Compound & Space group & System & Functional & Result \\
\hline
Sc₂Cr₄In₃C₃ & C2/c & - & r2SCAN & total magnetic moment per atom 0.00 μB/atom \\
MnSnNi₆ & P4/mmm & m/n superlattice, m = 1, n = 1 & MACE-MPA-0 (machine-learned potential) & mean atomic volume 12.1 Å³ per atom \\
MgPd₂Zn₃ & P6/mmm & - & LDA & lowest zone-centre optic mode frequency (negative when imaginary) -27.67 cm-1 \\
Ba₂Pt₂Zn & Fdd2 & - & r2SCAN & interband ε2 at 3 eV 9.7; interband ε2 at 5 eV 5.8 \\
Hf4SiAs & P4/mcc & - & r2SCAN & mean interband ε″ (800–2500 nm) 27 \\
(110) CaLaInGa surface & F4̄3m & 10.7 Å thick film & HSE06 & vacuum work function 3.20 eV \\
Rb2PaI2Cl4 & I4/mmm & - & r2SCAN+rVV10 & electron effective mass along c 41 mₑ \\
2H-WS2 & P63/mmc & interstitial Fe, in the growth that favours it most & r2SCAN+rVV10 with HSE06 band edges & defect formation energy of the +1 charge state for EF at the valence band edge 1.29 eV; defect formation energy of the 0 charge state for EF at the valence band edge 2.17 eV; defect formation energy of the -1 charge state for EF at the valence band edge 3.53 eV; defect formation energy of the -2 charge state for EF at the valence band edge 5.00 eV \\